Calculated properties

formula & space group & theory & remark & result \\
\hline
Ca$_{5}$H$_{2}$Si$_{2}$O$_{8}$ & P2$_{1}$/c, #14 & r²SCAN & - & cell volume V 479.4 Å³; number of formula units Z 2 \\
CdHg$_{4}$S$_{3}$Te$_{2}$ & R3m, #160 & PET-MAD-S 1.6 (machine-learned potential) & - & unit cell volume (hexagonal axes) 888.0 Å³; number of formula units Z 3; volume per atom 29.60 Å³ \\
orthorhombic SiS$_{2}$ & Ibam, #72 & DFT-LDA & doubtful: it relaxed to a cell whose proportions differ from the given one's by over 8% & volume of the conventional unit cell (Z = 4) 267.7 Å³ \\
In2GaAlP3Sb & Cm & HSE & - & cell volume 399.9 Å³; number of formula units Z 2; volume per atom 25.00 Å³ \\